| Crystal | Symmetry | Method | Result |
|---|---|---|---|
| TcSr2LiH6 | P-3m1, no. 164 | r²SCAN | in-plane (ab) hole effective mass 12 m_0; hole effective mass along c 8.0 m_0 |
| NpBaK2Te4 | P2/m, no. 10 | r2SCAN+rVV10 | a-axis hole effective mass 0.44 m_0; hole effective mass along the b axis 2.9 m_0; mh* (⊥ ab plane) 39 m_0 |
| Rb3BrCl2 | Immm, no. 71 | r2SCAN+rVV10 | hole effective mass along the b axis 2.5 m_0; a-axis hole effective mass 3.0 m_0; hole effective mass along c 28 m_0 |
| YNaCl4 | P2/c, no. 13 | r2SCAN+rVV10 | hole effective mass at 21° from the a axis 2.2 m_0; mh* (21° from c*) 11 m_0; hole effective mass along the b axis 22 m_0 |
| BiICl2 | C2/m, no. 12 | r2SCAN+rVV10 | m*h (9° off [101]) 1.2 m_0; hole effective mass along the b axis 1.8 m_0; m*h (6° off [10−1]) 1.8 m_0 |
| Li2PoBr6 | P-31m, no. 162 | r2SCAN+rVV10 | in-plane (ab) hole effective mass 2.1 m_0; hole effective mass along c 1.7 m_0 |
| KCeVO5 | C2/c | r²SCAN | hole effective mass along c 0.68 m_0; hole effective mass along the b axis 28 m_0 |
| TlSrVO4 | P212121 | r²SCAN | hole effective mass along c 1.0 m_0; a-axis hole effective mass 1.9 m_0; hole effective mass along the b axis 6.4 m_0 |
| C5H5CuN3O6 | C2/c, no. 15 | r2SCAN+rVV10 | effective hole mass along a direction tilted 3° from the c axis 33 m_0 |
| TaAmEu2O6 | P21/c, no. 14 | r²SCAN | m*h (6° off [10−1]) 27 m_0; hole effective mass along the b axis 37 m_0; effective hole mass along a direction tilted 26° from the normal to the b–c plane 38 m_0 |
| C12H13ClN2OS | P-1, no. 2 | r2SCAN+rVV10 | hole effective mass at 2° from the a axis 16 m_0 |
| PuSrBr6 | R-3, no. 148 | r2SCAN+rVV10 | in-plane (ab) hole effective mass 7.5 m_0; hole effective mass along c 1.4 m_0 |
| Ga2MnBr8 | C2/m, no. 12 | r2SCAN+U+rVV10 | m*h (17° off [10−1]) 5.0 m_0; hole effective mass along the b axis 18 m_0 |
| BiEuRb | P4/nmm, no. 129 | r2SCAN+rVV10 | in-plane (ab) hole effective mass 33 m_0 |
| MnAs2O6 | P-31m, no. 162 | r2SCAN+U | in-plane (ab) hole effective mass 10 m_0; hole effective mass along c 14 m_0 |
| RaAl2Se4 | I422 | r2SCAN+rVV10 | in-plane (ab) hole effective mass 2.5 m_0; hole effective mass along c 0.93 m_0 |